| Compound | Symmetry | Method | net magnetic moment [μB per formula unit] |
|---|---|---|---|
| Ba$_4$AgSn$_3$O$_{12}$ | Im-3m | DFT-r2SCAN | 0.00 |